Calculated properties

Pt on 3-plane ZnS on Si(110) by LDA -> electron barrier height 0.937 eV, log10 of the midgap density of states 13.12 per eV and cm², ideal work of adhesion 1.44 J/m^2, S parameter for Fermi-level pinning 0.23